Calculated properties

DFT-r2SCAN predicts that triclinic LiC5H3O2N4·2H2O (space group #1) (remark: signs depend on the cell's orientation) has a nonlinear optical coefficient d31 of 0.48 pm/V, a nonlinear optical coefficient d16 of -0.39 pm/V, a nonlinear optical coefficient d32 of 0.27 pm/V and a nonlinear optical coefficient d13 of 0.14 pm/V.

DFT-r2SCAN gives SrAlSi5O2N7 (space group P1) (remark: signs depend on the cell's orientation) a nonlinear optical coefficient d22 of -1.32 pm/V, a nonlinear optical coefficient d23 of 1.19 pm/V, a nonlinear optical coefficient d16 of 1.00 pm/V, a nonlinear optical coefficient d31 of -0.91 pm/V, a nonlinear optical coefficient d12 of -0.80 pm/V and a nonlinear optical coefficient d32 of -0.77 pm/V.

DFT-r2SCAN gives tetragonal CuAuAl2Te4 (space group #82) (remark: signs depend on the cell's orientation) a nonlinear optical coefficient d14 of -61.5 pm/V and a nonlinear optical coefficient d31 of -3.53 pm/V.

DFT-r2SCAN predicts that triclinic TaTeO5 (space group #1) (remark: signs depend on the cell's orientation) has a nonlinear optical coefficient d12 of 10.8 pm/V, a nonlinear optical coefficient d13 of 7.59 pm/V, a nonlinear optical coefficient d23 of 6.90 pm/V, a nonlinear optical coefficient d11 of 5.99 pm/V, a nonlinear optical coefficient d31 of -5.55 pm/V and a nonlinear optical coefficient d16 of 3.65 pm/V.

DFT-r2SCAN gives rhombohedral ZnGaAsS (space group #160) (remark: signs depend on the cell's orientation) a nonlinear optical coefficient d33 of -40.9 pm/V, a nonlinear optical coefficient d22 of 27.0 pm/V and a nonlinear optical coefficient d31 of 14.3 pm/V.

DFT-r2SCAN gives cubic ordered Mg0.125Zn0.875Se (space group #216) (remark: signs depend on the cell's orientation) a nonlinear optical coefficient d14 of 19.7 pm/V.

DFT-r2SCAN predicts that Pb3Zn3V2TeO14 (space group P321) (remark: signs depend on the cell's orientation) has a nonlinear optical coefficient d11 of -5.80 pm/V.

DFT-r2SCAN predicts that wurtzstannite Cu2ZnGeS4 (remark: signs depend on the cell's orientation) has a nonlinear optical coefficient d33 of 51.8 pm/V, a nonlinear optical coefficient d32 of -12.7 pm/V and a nonlinear optical coefficient d31 of 1.09 pm/V.

DFT-r2SCAN predicts that AlPS4 (space group I-4) (remark: signs depend on the cell's orientation) has a nonlinear optical coefficient d14 of -13.0 pm/V and a nonlinear optical coefficient d31 of -2.55 pm/V.

DFT-r2SCAN gives ZnAlBS4 (space group I-4) (remark: signs depend on the cell's orientation) a nonlinear optical coefficient d14 of -7.87 pm/V and a nonlinear optical coefficient d31 of -0.48 pm/V.

DFT-r2SCAN gives BeSiSb2 (space group I-42d) (remark: signs depend on the cell's orientation) a nonlinear optical coefficient d14 of 50.0 pm/V.

DFT-r2SCAN predicts that SrGa4O7 (space group Pmn21) (remark: signs depend on the cell's orientation) has a nonlinear optical coefficient d31 of -0.90 pm/V, a nonlinear optical coefficient d33 of 0.30 pm/V and a nonlinear optical coefficient d32 of 0.20 pm/V.

DFT-r2SCAN gives orthorhombic Ag3NbTe2S2 (space group #35) (remark: signs depend on the cell's orientation) a nonlinear optical coefficient d31 of 15.5 pm/V, a nonlinear optical coefficient d33 of -14.5 pm/V and a nonlinear optical coefficient d32 of -0.29 pm/V.

DFT-r2SCAN gives monoclinic ordered Ga0.75Al0.25N (space group #6) (remark: signs depend on the cell's orientation) a nonlinear optical coefficient d11 of 1.76 pm/V, a nonlinear optical coefficient d13 of -1.44 pm/V, a nonlinear optical coefficient d12 of -1.37 pm/V, a nonlinear optical coefficient d33 of -0.80 pm/V, a nonlinear optical coefficient d32 of 0.79 pm/V and a nonlinear optical coefficient d31 of -0.08 pm/V.

DFT-r2SCAN gives monoclinic KLiSi2O5 (space group #4) (remark: signs depend on the cell's orientation) a nonlinear optical coefficient d22 of -0.22 pm/V, a nonlinear optical coefficient d16 of 0.18 pm/V, a nonlinear optical coefficient d23 of 0.10 pm/V and a nonlinear optical coefficient d14 of -0.08 pm/V.

DFT-r2SCAN predicts that NH4AgWS4 (space group I-4) (remark: signs depend on the cell's orientation) has a nonlinear optical coefficient d14 of -18.6 pm/V and a nonlinear optical coefficient d31 of -4.36 pm/V.

DFT-r2SCAN predicts that orthorhombic Zn3WN4 (space group #31) (remark: signs depend on the cell's orientation) has a nonlinear optical coefficient d33 of -18.0 pm/V, a nonlinear optical coefficient d32 of 11.4 pm/V and a nonlinear optical coefficient d31 of 11.3 pm/V.

DFT-r2SCAN gives La2Cu2O2TeS (space group P4mm) (remark: signs depend on the cell's orientation) a nonlinear optical coefficient d33 of -4.22 pm/V and a nonlinear optical coefficient d31 of 2.13 pm/V.

DFT-r2SCAN gives monoclinic MgCd2Te3 (space group #9) (remark: signs depend on the cell's orientation) a nonlinear optical coefficient d33 of -44.6 pm/V, a nonlinear optical coefficient d12 of -30.8 pm/V, a nonlinear optical coefficient d11 of 30.4 pm/V, a nonlinear optical coefficient d32 of 21.9 pm/V, a nonlinear optical coefficient d31 of 21.4 pm/V and a nonlinear optical coefficient d13 of 0.23 pm/V.

DFT-r2SCAN gives orthorhombic ScNbPt2Sn2 (space group #31) (remark: signs depend on the cell's orientation) a nonlinear optical coefficient d33 of -22.7 pm/V, a nonlinear optical coefficient d32 of -18.5 pm/V and a nonlinear optical coefficient d31 of -15.6 pm/V.

DFT-r2SCAN predicts that hexagonal Ba7Cl2F12 (space group #174) (remark: signs depend on the cell's orientation) has a nonlinear optical coefficient d11 of 0.14 pm/V and a nonlinear optical coefficient d22 of 0.08 pm/V.

DFT-r2SCAN gives monoclinic SrZnB2O5 (space group #5) (remark: signs depend on the cell's orientation) a nonlinear optical coefficient d16 of 1.41 pm/V, a nonlinear optical coefficient d22 of -1.09 pm/V, a nonlinear optical coefficient d14 of -1.07 pm/V and a nonlinear optical coefficient d23 of 0.69 pm/V.

DFT-r2SCAN predicts that SrAs (space group P-62m) (remark: signs depend on the cell's orientation) has a nonlinear optical coefficient d11 of -3.98 pm/V.